{"compound": "La2BaO4", "space_group": "Pnma", "method": "GW (G0W0@r2SCAN)", "calculated band-gap energy [eV]": 5.02}
{"compound": "AlInS3", "space_group": "P61", "method": "DD-r2SCANH with spin-orbit coupling", "calculated band-gap energy [eV]": 4.09}